Simulation summary

| Compound | Symmetry | Theory | Electronic DOS in a window of about ±0.2 eV centered on the Fermi energy [states/eV per atom] |
|---|---|---|---|
| TiNi₄S₄ | No. 121 | AM05 | 0.794 |